Calculated properties

When a Pd3 Ti2(110) slab in Cmcm, orthorhombic (Pd termination above Ti and Pd) is calculated with DFT-r2SCAN, the surface energy is 1.84 J/m². When the (11-26) surface of Y2Ni3Ir in R-3m (no spin) is calculated with DFT-PBEsol, the surface energy is 1.93 J/m².